Calculated properties

Pb3ZnSeTe3 (Pm) | HSE03 | unit cell volume (8 atoms) 284.6 Å³
monoclinic KEuSiS4 (P21, #4) | HSEsol | volume of the unit cell 346.9 Å³ | number of formula units Z 2 | volume per atom 24.78 Å³
orthorhombic LaPtSn2 intermetallic (Cmcm, #63) | r²SCAN+rVV10 | unit cell volume (16 atoms) 400.6 Å³ | volume per atom 25.04 Å³
orthorhombic tantalum niobium carbide TaNb2C3 (Immm, #71) | DFT (r2SCAN) | cell volume V (Z = 2) 134.6 Å³
cubic TaV2Ru intermetallic (F-43m, #216) | DFT (r2SCAN) | unit cell volume 230.1 Å³ | number of atoms in the cell 16
Sn2ZrO4 (P42/mbc) | DFT (PBEsol) | cell volume (28 atoms) 480.8 Å³
cubic YPtBi (yttrium platinum bismuth) (F-43m, #216) | PET-OMat-S (machine-learned potential) | unit cell volume 307.1 Å³ | number of formula units Z 4
RuPSe (P21/c) | r²SCAN+rVV10 | cell volume (Z = 4) 195.4 Å³